Simulation summary

| formula | symmetry | case | theory | remark | work function [eV] |
|---|---|---|---|---|---|
| Hf5 S8 (01-12) surface | R-3m, rhombohedral | terminated by Hf3S4 over Hf2S4 | r²SCAN | - | 3.7 |
| Br5 C2 La4 (001) surface | Immm, orthorhombic | terminated by LaBr2 over C | r²SCAN+rVV10 | - | 2.5 |
| Ge2 Sn1 Te3 | P3m1, trigonal | 2D form, 2 layers | LDA | doubtful | 4.0 |
| Al2 Mn1 Ni3 (0001) surface | P-3m1, trigonal | terminated by Al over Ni | r²SCAN | - | 4.0 |
| Mo1 W5 (010) surface | Cmmm, orthorhombic | terminated by 2 W over 2 W | r²SCAN | - | 4.9 |
| Fe6SiB | P21/m | (100) surface | r²SCAN | - | 4.3 |
| Ca1 Ge2 Ir1 Mn1 (103) surface | I-4m2, tetragonal | terminated by half a layer of Mn over Ir | r²SCAN | - | 3.8 |
| Ga1 La1 Pt2 Si1 (211) surface | P4/nmm, tetragonal | - | r²SCAN | - | 3.6 |
| TiP-type zirconium monoarsenide (10-10) surface | - | terminated by As (out of Zr2As) over 2 Zr (out of Zr2As) and 2 As | r²SCAN | - | 4.1 |
| mu-Nb6Co7 (01-12) surface | - | terminated by Nb2Co2 over Co | r²SCAN | - | 4.2 |
| Ni9 Sn1 (110) surface | Cmmm, orthorhombic | - | r²SCAN | - | 4.6 |
| Ni1 P3 Si2 (031) surface | Imm2, orthorhombic | terminated by NiSi2 over 2 P | r²SCAN | - | 5.3 |
| LiMg2Ag2 | Cmcm | (021) surface | r²SCAN | - | 3.3 |
| Cu1 Mo1 Ti1 (100) surface | P4/nmm, tetragonal | terminated by Cu1 Mo1 Ti1 over Cu1 Mo1 Ti1 | r²SCAN | - | 3.7 |
| Y3InO | Ama2 | (001) surface, ending in Y over In | r²SCAN+rVV10 | - | 3.6 |
| Ba4 Pt1 (001) surface | P2/m, monoclinic | terminated by Ba over Ba and Pt | r²SCAN+rVV10 | - | 2.5 |
| Ga2 Sc1 Zr2 (221) surface | P4/mbm, tetragonal | - | r²SCAN | - | 3.9 |
| In3 S3 Se1 (211) surface | I-43m, cubic | terminated by In2S2 over In3 S3 Se1 | r²SCAN | - | 4.3 |
| Ge1 Ti1 Y1 (103) surface | I4/mmm, tetragonal | terminated by half a layer of Ti over Ge | r²SCAN | - | 3.9 |
| Ti2Ni | Fd-3m | (110) surface, ending in Ti3Ni2 over Ti2Ni | r²SCAN | - | 3.7 |
| L12 ScPt3 (211) surface | - | - | r²SCAN+rVV10 | - | 4.6 |
| C14 TiCr2 (10-11) surface | P6_3/mmc, hexagonal | terminated by half a layer of Cr over TiCr | r²SCAN | - | 3.5 |
| Ca5 Si3 (001) surface | I4/mcm, tetragonal | terminated by half a layer of Si over 2 Ca | r²SCAN | - | 3.9 |
| Sc2 Se1 Te1 (10-11) surface | R3m, rhombohedral | terminated by Te over Sc | r²SCAN | - | 4.0 |